DFT results

PtAg3 in #221 by PW91 (remark: without LO-TO splitting) -> highest phonon wavenumber at q = 0 (without LO–TO splitting) 169 cm^-1
TiW2 in #139 by r2SCAN -> density 14.44 g cm⁻³, E_coh 6.90 eV per atom, electronic density of states at the Fermi level N(EF) 0.97 per eV per atom
SnSSe in P3m1, sheet, 1 layer by optB88-vdW (remark: doubtful) -> surface electron affinity 5.69 eV
alpha-Ti by GFN1-xTB (tight binding) -> wavenumber of the lowest-lying optical phonon at the Brillouin zone centre (negative if imaginary) 151.9 cm^-1
ordered Ta0.5Nb0.5S4 in #89 by PBEsol -> electronic DOS in a window of about ±0.2 eV centered on the Fermi energy 0.250 states/eV per atom
CuAlI2Cl4 in I-42m by r2SCAN+rVV10 -> density 3.13 g cm⁻³, energy relative to competing phases 127 meV atom⁻¹, E_coh 2.99 eV per atom, electronic density of states at the Fermi level N(EF) 0.76 per eV per atom
Sm30O44(O2) in #12 by HSE06 (remark: 4f levels left out) -> calculated VBM–CBM gap 5.01 eV
CuSnTaS5 in P21/m by HSE06 -> calculated VBM–CBM gap 1.01 eV
LiGaH4 in #88 by HSE06 -> calculated smallest valence-to-conduction band separation at the same k-point 4.89 eV
CaBiI in C2/m by r2SCAN+rVV10 -> volume per atom 38.3 Å³/atom
ZrS in #129, strained +6.75% in shear between [100] and [001] by PBEsol -> mean nearest-neighbor separation 2.576 angstrom, shortest Zr–X distance (X in the first shell) 2.576 angstrom, first-shell Zr bond distance (max.) 2.775 angstrom
negatively charged NV defect in diamond subjected to a strain ε = (+1.25%, +1.25%, 0%) by r2SCAN energies of spin-polarised determinants -> energy of the singlet state above the triplet 0.28 eV
CaCeV2O8 in #119 by r2SCAN+rVV10 -> net magnetization 0.00 Bohr magnetons per atom
Sc3P2 in Pnma by PBEsol -> fully quasi-harmonic average linear thermal expansivity at 300 K using the PBEsol functional 10.1 ×10⁻⁶ K⁻¹, magnitude ratio of negative to positive mode contributions to the CTE at 300 K (PBEsol) 0.0 %
infinite-layer CaCuO2 by r2SCAN -> density 4.84 g cm⁻³, energy relative to competing phases 7 meV atom⁻¹, E_coh 4.92 eV per atom
TlLu(SO4)2 in #148 by r2SCAN+rVV10 (remark: without LO-TO splitting) -> highest phonon wavenumber at q = 0 (without LO–TO splitting) 1275 cm^-1